Computed values

* orthorhombic AlNi5 [Cmmm, orthorhombic]: r2SCAN mean Bader basin volume V_Bader of Ni 12.0 Å^3, mean Bader basin volume V_Bader of Al 4.8 Å^3
* Gd2Ni2Sn [Cmmm]: r2SCAN mean Bader basin volume V_Bader of Gd 18.1 Å^3, mean Bader basin volume V_Bader of Ni 17.9 Å^3, mean Bader basin volume V_Bader of Sn 30.9 Å^3
* monoclinic Cu4Ba3As4 [C2/m, monoclinic]: r2SCAN mean Bader basin volume V_Bader of Ba 27.1 Å^3, mean Bader basin volume V_Bader of Cu 17.2 Å^3, mean Bader basin volume V_Bader of As 27.7 Å^3
* orthorhombic AgMg2Y [Cmcm, orthorhombic]: r2SCAN mean Bader basin volume V_Bader of Y 20.6 Å^3, mean Bader basin volume V_Bader of Mg 12.7 Å^3, mean Bader basin volume V_Bader of Ag 45.3 Å^3
* Ba2Mg2As2O [P63/mmc]: r²SCAN+rVV10 mean Bader basin volume V_Bader of Ba 27.1 Å^3, mean Bader basin volume V_Bader of Mg 6.7 Å^3, mean Bader basin volume V_Bader of As 44.5 Å^3, mean Bader basin volume V_Bader of O 16.4 Å^3
* NiZn7 [Fm-3m]: r2SCAN mean Bader basin volume V_Bader of Ni 13.5 Å^3, mean Bader basin volume V_Bader of Zn 13.2 Å^3
* YMgCu2Ge2 [P-3m1]: r2SCAN mean Bader basin volume V_Bader of Y 15.7 Å^3, mean Bader basin volume V_Bader of Mg 5.6 Å^3, mean Bader basin volume V_Bader of Cu 16.9 Å^3, mean Bader basin volume V_Bader of Ge 23.9 Å^3
* trigonal PtMgBa2 [P3m1, trigonal]: r²SCAN+rVV10 mean Bader basin volume V_Bader of Ba 48.6 Å^3, mean Bader basin volume V_Bader of Mg 19.1 Å^3, mean Bader basin volume V_Bader of Pt 46.0 Å^3
* rhombohedral OsKF6 [R-3, rhombohedral]: r2SCAN mean Bader basin volume V_Bader of K 19.3 Å^3, mean Bader basin volume V_Bader of Os 10.3 Å^3, mean Bader basin volume V_Bader of F 14.6 Å^3
* monoclinic C18H18N2S2 [Cc, monoclinic]: r²SCAN+rVV10 mean Bader basin volume V_Bader of C 10.6 Å^3, mean Bader basin volume V_Bader of H 6.4 Å^3, mean Bader basin volume V_Bader of N 14.0 Å^3, mean Bader basin volume V_Bader of S 27.7 Å^3
* monoclinic Rh3RuV2 [P2/m, monoclinic]: r2SCAN mean Bader basin volume V_Bader of V 9.6 Å^3, mean Bader basin volume V_Bader of Ru 14.2 Å^3, mean Bader basin volume V_Bader of Rh 15.8 Å^3
* monoclinic MoU2K2O10 [P2_1/c, monoclinic]: r2SCAN mean Bader basin volume V_Bader of K 20.9 Å^3, mean Bader basin volume V_Bader of U 14.5 Å^3, mean Bader basin volume V_Bader of Mo 10.9 Å^3, mean Bader basin volume V_Bader of O 16.9 Å^3
* orthorhombic Ga8Rh3Ho3 [Immm, orthorhombic]: r2SCAN mean Bader basin volume V_Bader of Ho 16.2 Å^3, mean Bader basin volume V_Bader of Rh 19.3 Å^3, mean Bader basin volume V_Bader of Ga 17.5 Å^3
* rhombohedral TlRhC2O6 [R-3, rhombohedral]: r2SCAN mean Bader basin volume V_Bader of Tl 31.4 Å^3, mean Bader basin volume V_Bader of Rh 12.0 Å^3, mean Bader basin volume V_Bader of C 3.2 Å^3, mean Bader basin volume V_Bader of O 13.1 Å^3
* trigonal AlCa3Li2 [P-3m1, trigonal]: r2SCAN mean Bader basin volume V_Bader of Li 4.8 Å^3, mean Bader basin volume V_Bader of Ca 19.8 Å^3, mean Bader basin volume V_Bader of Al 74.0 Å^3
* orthorhombic CuCaBaF6 [Imma, orthorhombic]: r²SCAN+U mean Bader basin volume V_Bader of Ba 24.7 Å^3, mean Bader basin volume V_Bader of Ca 11.8 Å^3, mean Bader basin volume V_Bader of Cu 8.9 Å^3, mean Bader basin volume V_Bader of F 14.4 Å^3
* monoclinic Hg3O5As [P2_1/c, monoclinic]: r2SCAN mean Bader basin volume V_Bader of Hg 21.8 Å^3, mean Bader basin volume V_Bader of As 7.7 Å^3, mean Bader basin volume V_Bader of O 14.0 Å^3
* rhombohedral Mg15Sc2Ba2 [R-3m, rhombohedral]: r2SCAN mean Bader basin volume V_Bader of Ba 32.7 Å^3, mean Bader basin volume V_Bader of Sc 21.3 Å^3, mean Bader basin volume V_Bader of Mg 25.2 Å^3
* tetragonal MoSnBiO6 [P4_2nm, tetragonal]: r²SCAN+U mean Bader basin volume V_Bader of Bi 17.1 Å^3, mean Bader basin volume V_Bader of Sn 10.3 Å^3, mean Bader basin volume V_Bader of Mo 9.9 Å^3, mean Bader basin volume V_Bader of O 13.6 Å^3
* dhcp La: r2SCAN mean Bader basin volume V_Bader of La 37.3 Å^3
* monoclinic AlFeKF6 [C2/c, monoclinic]: r²SCAN+U mean Bader basin volume V_Bader of K 20.4 Å^3, mean Bader basin volume V_Bader of Fe 10.3 Å^3, mean Bader basin volume V_Bader of Al 3.0 Å^3, mean Bader basin volume V_Bader of F 15.6 Å^3
* orthorhombic GaZn2Ti2 [Cmmm, orthorhombic]: r2SCAN mean Bader basin volume V_Bader of Ti 12.1 Å^3, mean Bader basin volume V_Bader of Zn 17.4 Å^3, mean Bader basin volume V_Bader of Ga 18.6 Å^3
* K4Nb2Si8O23 [P-1]: r2SCAN mean Bader basin volume V_Bader of K 21.2 Å^3, mean Bader basin volume V_Bader of Nb 9.1 Å^3, mean Bader basin volume V_Bader of Si 2.8 Å^3, mean Bader basin volume V_Bader of O 17.5 Å^3
* rhombohedral MnSeS [R3m, rhombohedral]: r²SCAN+rVV10 mean Bader basin volume V_Bader of Mn 9.4 Å^3, mean Bader basin volume V_Bader of Se 26.1 Å^3, mean Bader basin volume V_Bader of S 24.2 Å^3